Computed values

| Formula | Symmetry | Case | Method | Remark | Result |
|---|---|---|---|---|---|
| Hf2N2S | P-3m1 | F_{S} defect, at the allowed chemical potentials that minimize its formation energy | r2SCAN with HSE06 band edges | - | E_form at the VBM (q = +1) -0.46 eV; E_form at the VBM (q = 0) 1.29 eV |
| Y4SnSbTe2 | P2/m | - | r2SCAN+rVV10 | - | Sb 5s PDOS per atom integrated over occupied states 1.5; barycentre of the filled part of the Sb 5s band referenced to the Fermi energy -9.88 eV; Sb 5p PDOS per atom integrated over occupied states 3.9; barycentre of the filled part of the Sb 5p band referenced to the Fermi energy -2.93 eV; Te 5s PDOS per atom integrated over occupied states 1.6; barycentre of the filled part of the Te 5s band referenced to the Fermi energy -12.55 eV |
| CuInTe2 (copper indium ditelluride) | R3m | - | r2SCAN+D3(BJ) | - | average DOS within approximately ±0.2 eV of the Fermi level 0.087 states/eV per atom; structural energy difference relative to the I-42d form 50.70 meV per atom |
| ordered Ba0.5Sr2.5As2 | C2/m | - | r2SCAN+rVV10 | - | ΔEf -1.28 eV/atom |
| Sr8Ag2P | C2/m | - | r2SCAN+rVV10 | - | number of interstitial electrons per formula unit 0.35 |
| non-crystalline SiN1.333 | - | Ag_{i} defect | HSE06 | this method missed its lab check in oxides; a learned potential made the glass; only 2 of 6 sites gave a value | spread (1σ) across sites of the vertical defect level above Ev for charge +1 to +2 0.26 eV |
| CsSn | I41/acd | - | r2SCAN | - | ΔEf -0.42 eV/atom |
| Ba2ZnAs2 | Ibam | at 300 kelvin | r2SCAN+rVV10 | - | κ_lat (a axis) 1.6 W/(m·K); b-axis lattice thermal conductivity 1.3 W/(m·K); phonon thermal conductivity parallel to c 2.0 W/(m·K) |
| Pd2CuSn | Pmma | - | r2SCAN | - | average DOS within approximately ±0.4 eV of the Fermi level 0.431 states/eV per atom |
| interface between vanadium(110) and magnesium aluminate (001) | - | - | r2SCAN+rVV10 with HSE06 band edges | - | n-type Schottky barrier height 2.18 eV |
| La2AuSn8 | P4/mmm | - | r2SCAN | - | La 5d PDOS at EF (states/eV/La atom) 0.46; La 4f PDOS at EF (states/eV/La atom) 0.16; Au 5d PDOS at EF (states/eV/Au atom) 0.13; Sn 5s PDOS at EF (states/eV/Sn atom) 0.086; Sn 5p PDOS at EF (states/eV/Sn atom) 0.40 |
| YAuO3 | P21/m | - | r2SCAN | - | Eg (r2SCAN, no SOC) 1.46 eV |
| cubic beryllium selenide (110) on tetragonal copper aluminum disulfide (110), lattice match 2 | - | - | HSE06 | this method missed its lab check | valence band step from CuAlS2 to BeSe -0.24 eV; conduction band step from CuAlS2 to BeSe -0.04 eV |
| Ba2ZnF6 | I4/mmm | - | SevenNet-l3i5 (machine-learned potential) | - | ΔEf -3.39 eV/atom |
| Y2CoAl | P4/mmm | Sn_{Al} defect, sublattice concentration 1/8 | HSE06 | - | average DOS within approximately ±0.4 eV of the Fermi level 0.375 states/eV per atom; spin polarisation near the Fermi level 19.37 %; net spin magnetisation per cell 8.28 Bohr magnetons; largest local magnetic moment (spin contribution) 1.816 Bohr magnetons |
| La2Cu6P3 | P-62m | (10-10) surface, 6.2 Å film | BEEF-vdW | - | average DOS within approximately ±0.2 eV of the Fermi level 0.433 states/eV per atom |
| SrHo2CuO5 | Pnma | - | r2SCAN | has imaginary modes | largest imaginary phonon frequency -68 cm-1; maximum phonon frequency 650 cm-1; highest zone-center longitudinal optical phonon frequency 650 cm-1 |
| MgZrTiO5 | Cmc21 | - | PBEsol | - | lowest Γ-point phonon frequency excluding acoustic modes (imaginary reported as negative) 92.89 cm-1; average ε∞ 4.503; directionally averaged long-wavelength refractive index 2.122 |
| Al2Ge2O7 | C2/m | - | r2SCAN | - | B/G 2.49; vl 8.06 km s⁻¹; shear-wave speed cs 4.12 km s⁻¹; average sound speed v_avg 4.62 km s⁻¹; Debye temperature θD 624 K; lower limit of lattice thermal conductivity 1.9 W/(m·K) |
| C7H7BrOS | P212121 | - | r2SCAN+rVV10 | - | shortest C–H distance 1.08 Å; shortest C–C bond length 1.39 Å; shortest O–S distance 1.50 Å; shortest C–Br distance 1.90 Å |
| FrNa2PS4 | I-42m | - | r2SCAN+rVV10 | - | average volume per atom 27.4 Å³ per atom |
| epsilon-dititanium nitride | P42/mnm | (111) slab | r2SCAN | - | surface energy γ 2.49 J/m^2 |
| Ti2MnPt3 | P4/mmm | - | r2SCAN | - | Ti 3d PDOS per atom integrated over occupied states 2.9; barycentre of the filled part of the Ti 3d band referenced to the Fermi energy -2.22 eV; Mn 3d PDOS per atom integrated over occupied states 5.5; barycentre of the filled part of the Mn 3d band referenced to the Fermi energy -3.38 eV; Pt 5d PDOS per atom integrated over occupied states 8.9; barycentre of the filled part of the Pt 5d band referenced to the Fermi energy -4.07 eV |
| Au2Zn2Sn | I4/mmm | - | r2SCAN | - | electronic density of states N(EF) with SO coupling 0.29 per eV per atom |